- Rh₂NaH₆ (P-6m2): r2SCAN (remark: the magnetic order is undecided) site magnetic moment (max.) 0.18 μ_B, saturation magnetic polarisation J_s 0.05 T, Fermi-level spin polarization magnitude 50 %, ferromagnetic stabilization energy relative to the lowest competing magnetic order 1 meV per magnetic atom
- EuLaON (P4/mmm): r2SCAN density 7.68 g/cm3, E_coh per atom 5.72 eV atom⁻¹, D(E_F) 0.54 per eV per atom
- Li3CrF6 (C2/m): r2SCAN+U density 3.01 g/cm3, formation energy ΔE_cp relative to the most competing phases 39 meV/atom
- wurtzite zinc(II) oxide (P6₃mc), -0.8% (0001) biaxial strain: PBE hole conductivity effective mass (directional harmonic mean) 0.440 m_e; vs experiment: unstrained ZnO (wurtzite, P63mc): hole mass = 0.59 m_e (single value)
- Mn₃Rb₂O₄ (C2/c): PBEsol+DMFT at 600 K share of the density of states projected onto magnetic ions at the poorer gap edge in dynamical mean-field theory (0 if there is no gap or a wide band sets it) 0.0 %
- CdZnS2 (P-4m2), -2.4% biaxial strain in the (001) plane: RPBE E(ε) − E(0) 5.778 meV/atom, average in-plane stress (σ_xx + σ_yy)/2 (tensile > 0) -1.616 GPa
- Ge₂AsP₃ (Pnma): r2SCAN density 3.73 g/cm3, E_coh per atom 3.49 eV atom⁻¹
- AgTe2 (Pa-3): a learned potential, harmonic, on a structure that the potential relaxed and DFT didn't wavenumber of the lowest-lying q = 0 optical phonon computed with an ML potential (negative for an unstable mode) 40 cm⁻¹, maximum phonon frequency at Γ from a machine-learned interatomic potential (no NAC) 183 cm⁻¹, phonon ω_min over cell-doubling q (ML potential, < 0 if imaginary) 29 cm⁻¹, imaginary soft-mode frequency from an ML potential (most negative value, 0 if none) 0 cm⁻¹, maximum phonon frequency (machine-learning potential) 183 cm⁻¹, MLIP-predicted mean phonon wavenumber 92 cm⁻¹
- Ir₃TeBr₇ (Cm): HSE06 calculated minimum vertical gap between the valence and conduction bands 2.23 eV
- AlAgGeTe₄ (I-4): HSEsol formation energy per atom -0.29 eV atom⁻¹
- Mo₂La₂BaO₃N₄ (I4/mmm): r2SCAN density 7.12 g/cm3, E_coh per atom 5.98 eV atom⁻¹, D(E_F) 0.14 per eV per atom
- hcp scandium: r2SCAN average DOS within approximately ±0.2 eV of the Fermi level 1.945 states/eV per atom, mean Fermi speed 2.341 10⁵ m/s